{"formula": "TiRu/AlSb (001)", "xc": "r²SCAN with HSE06 band edges", "remark": "this method failed its lab check", "Schottky barrier to the conduction band [eV]": 1.02, "Schottky barrier to the valence band [eV]": 0.55}
{"formula": "Pnma NiGe(101) on P63/mmc InSe(0001)", "xc": "r²SCAN+rVV10 with HSE06 band edges", "remark": "this method failed a lab check: a barrier's change between two metals on one substrate", "Schottky barrier to the conduction band [eV]": 0.271, "Schottky barrier to the valence band [eV]": 0.850}
{"formula": "TiS/6H-SiC (000-1)", "xc": "r²SCAN with HSE06 band edges", "remark": "this method failed its lab check", "Schottky barrier to the conduction band [eV]": 0.59, "Schottky barrier to the valence band [eV]": 2.32}
{"formula": "Au(111) on BaWO4(001) (scheelite structure)", "xc": "r²SCAN+rVV10 with HSE06 band edges", "Schottky barrier to the conduction band [eV]": 3.02}
{"formula": "orthorhombic AgCuS (010) contacted by tetragonal Sn (110)", "xc": "r²SCAN+rVV10 with HSE06 band edges", "remark": "this method failed a lab check: a barrier's change between two metals on one substrate", "Schottky barrier to the conduction band [eV]": 0.594, "Schottky barrier to the valence band [eV]": 0.534}
{"formula": "Ni(001) on KBr(110) (rock salt structure)", "xc": "r²SCAN+rVV10 with HSE06 band edges", "Schottky barrier to the conduction band [eV]": 1.84}
{"formula": "Ca/Si (110)", "xc": "r²SCAN with HSE06 band edges", "remark": "this method failed a lab check: a barrier's change between two nitrides or other such compounds on Si or Ge", "Schottky barrier to the conduction band [eV]": 0.570, "Schottky barrier to the valence band [eV]": 0.549, "measured": "Ca on Si: Schottky barrier for electrons = 0.4 eV (300 K, n-type)"}
{"formula": "cubic InP (110) contacted by hexagonal AlB2 (10-11)", "xc": "r²SCAN+rVV10 with HSE06 band edges", "remark": "this method failed a lab check: a barrier's change between two metals on one substrate", "Schottky barrier to the conduction band [eV]": 0.327, "Schottky barrier to the valence band [eV]": 1.06}